{"formula": "HfZr2C2N", "sg": "#156", "xc": "r2SCAN", "lowest optical phonon at the zone centre (negative if imaginary) [cm⁻¹]": 114.7}
{"formula": "AcGaO3", "sg": "Cm", "xc": "PBEsol", "electronic permittivity": 4.32, "lowest optical vibration at Γ [cm⁻¹]": 109, "highest vibration at Γ, with the longitudinal shift [cm⁻¹]": 710, "total width of the hyperbolic ranges [cm⁻¹]": 403, "lowest polar vibration [cm⁻¹]": 109}
{"formula": "Li3Cr3V2S8", "sg": "#164", "xc": "r2SCAN", "formation energy [eV per atom]": -1.3}
{"formula": "c-boron nitride", "case": "+3% (110) biaxial strain, out-of-plane dimension fixed", "xc": "GFN1-xTB (tight binding)", "theoretical band gap [eV]": 8.7, "experiment": "unstrained BN (cubic, F-43m): band gap = 6.4 eV"}
{"formula": "Ni3Sn", "sg": "#59", "xc": "PBE", "magnetic moment [μB per atom]": 0.0}
{"formula": "In4Ga2P3Sb3", "sg": "#8", "case": "(001) biaxial strain, ε = +0.8%", "xc": "PBEsol", "energy relative to the unstrained cell [meV/atom]": 0.948, "mean in-plane stress, positive in tension [GPa]": 0.717}
{"formula": "RbK3S2", "sg": "#115", "xc": "r2SCAN", "density [g/cm³]": 2.09, "energy above competing phases [meV/atom]": 11}
{"formula": "RbNaZn2Sb2", "sg": "#164", "xc": "HSE06", "theoretical band gap [eV]": 1.3}
{"formula": "CaPd2Si2", "sg": "#139", "xc": "r2SCAN", "theoretical band gap [eV]": 0.0}
{"formula": "MgCu3O4", "sg": "P3m1", "xc": "PBEsol", "density [g/cm³]": 5.131, "mean distance to the nearest neighbour [Å]": 1.929, "lattice constant a [Å]": 3.171, "lattice constant c [Å]": 10.37, "mean distance from the Cu site to its 4 nearest neighbours [Å]": 1.942}
{"formula": "Pd6PtHg2Tl", "sg": "#65", "xc": "r2SCAN", "magnetic moment [μB per atom]": 0.0}
{"formula": "RbNaO", "sg": "#129", "xc": "r2SCAN+rVV10", "change of the mean refractive index with pressure [10⁻³ per GPa]": -0.14, "largest stress-optic coefficient [per TPa]": 7.8, "largest acousto-optic figure of merit for longitudinal sound [10⁻¹⁵ s³/kg]": 0.67, "largest Brillouin figure n⁷p²/ρv [10⁻⁹ m² s/kg]": 22.7}
{"formula": "gold monochloride (AuCl)", "sg": "#67", "case": "temperature: 300, carriers: holes, doping: 19", "xc": "AMSET in r2SCAN with spin-orbit coupling", "Seebeck coefficient with 10¹⁹ holes per cm³ at 300 K by AMSET [μV/K]": 340}
{"formula": "SnAs2Se2Te2", "case": "2D sheet", "xc": "HSE06", "theoretical band gap [eV]": 0.6}
{"formula": "cesium sodium yttrium chloride (Cs2NaYCl6)", "sg": "#225", "xc": "HSE06", "theoretical least direct gap [eV]": 6.51}
{"formula": "cadmium pyroborate (Cd2B2O5)", "sg": "#2", "xc": "r2SCAN+rVV10", "formation energy [eV per atom]": -2.1}
{"formula": "platinum monosulfide (PtS)", "sg": "#131", "case": "(001) biaxial strain, ε = -4.5%", "xc": "r2SCAN", "strain normal to the (001) plane [%]": 3.814}
{"formula": "RhSnS", "sg": "#14", "xc": "r2SCAN+rVV10", "magnetic moment [μB per atom]": 0.0}
{"formula": "Li2MnOsO6", "sg": "#146", "xc": "r2SCAN", "formation energy [eV per atom]": -1.7}
{"formula": "K2LiGaAs2", "sg": "#59", "xc": "HSE06", "theoretical band gap [eV]": 0.8}
{"formula": "rock-salt zinc(II) oxide", "sg": "#225", "xc": "PBEsol", "energy relative to the wurtzite structure [meV/atom]": 110.2}
{"formula": "Al4PN3", "sg": "#215", "xc": "PET-OMAD-S (machine-learned potential)", "longitudinal speed of sound in a polycrystal [km/s]": 9.262, "transverse speed of sound in a polycrystal [km/s]": 4.953, "elastic Debye temperature [K]": 706.8}
{"formula": "ScGe", "sg": "Cmcm", "xc": "PBE", "density of states within about 0.2 eV of the Fermi level [states/eV per atom]": 0.515}
{"formula": "gallium(III) phosphide (GaP)", "xc": "HSE06@PBE", "theoretical band gap [eV]": 2.2, "experiment": "band gap = 2.26 eV (approximate)"}